Computed values

Crystal & Symmetry & Theory & Result \\
\hline
CaCo$_2$AsP & I4mm, no. 107 & r²SCAN + spin-orbit coupling & spin magnetisation 0.23 T \\
BiCuF$_5$ & C2/c, no. 15 & r2SCAN meta-GGA & absolute value of the spin moment μ$_S$ at the Cu site (SOC included) 0.74 Bohr magnetons \\
LaIr$_3$P & I4mm, no. 107 & r2SCAN meta-GGA & heat of formation -0.8 eV per atom \\
CaPtAs & I41md & r2SCAN meta-GGA & DOS at E$_F$ with SOC 0.37 per eV per atom \\